Computed values

| Formula | Symmetry | Functional | Result |
|---|---|---|---|
| Ti$_3$FeIrGa$_3$ | P$\bar{6}$ | DFT-PBEsol | unit cell volume 117.7 Å³; number of formula units Z 1 |
| NaCu$_4$S$_4$ | P$\bar{3}$m1 | DFT-r2SCAN | cell volume V (Z = 1) 150.3 Å³ |